Simulation summary

r²SCAN run on tetragonal Ga4InCuTe8 (space group P-42m, no. 111) finished: volume of the unit cell (Z = 1) = 437.8 Å³
r²SCAN run on tetragonal Fe2RaS4 (space group I422, no. 97) finished: volume of the unit cell (Z = 2) = 363.7 Å³
PBEsol run on orthorhombic W2Ta (space group Fmmm, no. 69) finished: volume of the unit cell = 194.9 Å³, number of formula units Z = 4, volume per atom = 16.24 Å³
PET-OMat-S+D3(BJ) (machine-learned potential) run on tetragonal ordered Mg0.5Cd0.5S (space group P-4m2, no. 115) finished: volume of the unit cell = 94.66 Å³, number of atoms in the cell = 4
r2SCAN+U run on rhombohedral FeSbF6 (space group R-3, no. 148) finished: volume of the unit cell (hexagonal axes, Z = 3) = 356.6 Å³
r2SCAN+rVV10 run on trigonal Ca3Si8P8Cl6 (space group P312, no. 149) finished: volume of the unit cell = 607.2 Å³, number of formula units Z = 1, volume per atom = 24.29 Å³
r2SCAN+D4 run on orthorhombic As2O3 (space group Fdd2, no. 43) finished: volume of the unit cell (40 atoms) = 660.4 Å³
r2SCAN+SOC run on Th2Ga (space group I4/mcm) finished: volume of the unit cell = 332.2 Å³, number of atoms in the cell = 12, volume per atom = 27.68 Å³
r2SCAN+rVV10 run on tetragonal AuNaBr4 (space group I4/mcm, no. 140) finished: volume of the unit cell = 683.5 Å³, number of atoms in the cell = 24, volume per atom = 28.48 Å³
bond-order (force field) run on ZnCd3Te4 (space group P1) finished: volume of the unit cell = 642.9 Å³, number of formula units Z = 2
r²SCAN run on Eu4MgC3P2 (space group I-4m2) finished: volume of the unit cell = 409.6 Å³, number of atoms in the cell = 20
MACE-MPA-0 (machine-learned potential) run on orthorhombic Pb2SeTe (space group Imma, no. 74) finished: volume of the unit cell = 1053 Å³, number of formula units Z = 8
r²SCAN run on trigonal SnGaSrH (space group P3m1, no. 156) finished: volume of the unit cell (Z = 1) = 88.49 Å³
rev-vdW-DF2 run on hexagonal WNbTe4 (space group P-6m2, no. 187) finished: volume of the unit cell (Z = 1) = 156.6 Å³
rev-vdW-DF2 run on tetragonal In2Sc4Y2PN (space group I4/mmm, no. 139) finished: volume of the unit cell (Z = 2) = 435.4 Å³
PBEsol run on monoclinic SnCaF6 (space group C2/m, no. 12) finished: volume of the unit cell = 299.0 Å³, number of atoms in the cell = 16
r²SCAN run on monoclinic CuAs2 (space group P21/c, no. 14) finished: volume of the unit cell (Z = 4) = 233.0 Å³, volume per atom = 19.42 Å³
PET-MAD-S 1.6 (machine-learned potential) run on trigonal AlPd2Mg6 (space group P-3m1, no. 164) finished: volume of the unit cell (Z = 1) = 161.5 Å³
r²SCAN run on ZrNi2Cu (space group P4/mmm) finished: volume of the unit cell (4 atoms) = 54.35 Å³
r2SCAN+rVV10+SOC run on tetragonal AuInAg2 (space group P4/mmm, no. 123) finished: volume of the unit cell = 71.82 Å³, number of atoms in the cell = 4
PBEsol+D3(BJ) run on cubic ZnSrBaSeO6 (space group F-43m, no. 216) finished: volume of the unit cell (Z = 4) = 472.2 Å³
r²SCAN run on Ni4In5Ga3 (space group P-43m) finished: volume of the unit cell = 214.0 Å³, number of formula units Z = 1
PBEsol run on cubic SnAuNi (space group F-43m, no. 216) finished: volume of the unit cell (Z = 4) = 227.3 Å³, volume per atom = 18.94 Å³
PBEsol run on Tl2SnPbSe3 (space group Cm) finished: volume of the unit cell = 404.6 Å³, number of atoms in the cell = 14, volume per atom = 28.90 Å³